We ran PBEsol+D3 on CTe2 [P42/mnm] (remark: doubtful) and found that its harmonic mean of the directional hole effective masses is 0.824 mₑ.
We ran r²SCAN+D3(BJ)-ATM+SOC on Na2InGaSe4 [I-42m] and found that its harmonic mean of the directional hole effective masses is 1.167 mₑ.
We ran DFT (r2SCAN) on BeCd4Se5 [R3m] and found that its harmonic mean of the directional hole effective masses is 0.302 mₑ.
We ran DFT (PBEsol) on K2AuGaF6 [C2/m] (remark: doubtful) and found that its harmonic mean of the directional hole effective masses is 7.256 mₑ.
When RbK2Cu3AsP [R3m] is calculated with DFT (PBEsol), the harmonic mean of the directional hole effective masses is 0.768 mₑ, the Hill shear modulus is 14.78 GPa, the Hill-averaged Young's modulus is 37.81 GPa, the Γ-point frequency of the computational cell's topmost phonon branch is 362.6 cm⁻¹, the alloy formation enthalpy from the R-3m parent compounds RbK2Cu3As2 and RbK2Cu3P2 is 0.376 meV/atom and the Poisson's ratio (Voigt–Reuss–Hill average) is 0.279.
We ran r²SCAN+D4 on K2SiH6 [P-3m1] and found that its harmonic mean of the directional hole effective masses is 1.005 mₑ.
We ran DFT (PBEsol) on SrLa2HfO6 [R-3] and found that its harmonic mean of the directional hole effective masses is 1.678 mₑ, its Hill shear modulus is 52.67 GPa, its Hill-averaged Young's modulus is 134.3 GPa, its elastic stiffness constant C11 is 217.1 GPa and its elastic stiffness constant C12 is 98.77 GPa.
When CdZn4Te5 [R3m] is calculated with DFT (r2SCAN), the harmonic mean of the directional hole effective masses is 0.292 mₑ.
We ran OFR2 on Sn2PtSe3S3 [P1] and found that its harmonic mean of the directional hole effective masses is 0.492 mₑ.
When BaAgBiTe3 [P21/m] is calculated with r²SCAN+rVV10, the harmonic mean of the directional hole effective masses is 0.640 mₑ.
We ran LDA (VWN) on Li6S2Se [I4/mmm] and found that its harmonic mean of the directional hole effective masses is 0.689 mₑ.
When Li2CdSnTe4 [I-42m] is calculated with DFT (r2SCAN), the harmonic mean of the directional hole effective masses is 0.368 mₑ.
We ran DFT (PBEsol) on ScPS2Se2 [P1] and found that its harmonic mean of the directional hole effective masses is 1.099 mₑ, its Hill shear modulus is 15.31 GPa, its Hill-averaged Young's modulus is 38.83 GPa, its Poisson's ratio (Voigt–Reuss–Hill average) is 0.268 and its aggregate compressional wave velocity VP is 3.737 km/s.
We ran DFT (PBEsol) on Mg2GeSn3O6 [Cm] and found that its harmonic mean of the directional hole effective masses is 1.566 mₑ.
When Pb4Cd2O4BrCl3 [P1] ((010) plane strained biaxially by +0.75%) is calculated with rVV10, the harmonic mean of the directional hole effective masses is 1.343 mₑ, the strain energy per atom is 0.579 meV/atom and the mean in-plane stress σ∥ (positive = tensile) is 0.559 GPa.
When CdTiSeO6 [P-31c] (on the lattice of CdTiTeO6) is calculated with DFT (r2SCAN), the harmonic mean of the directional hole effective masses is 1.841 mₑ.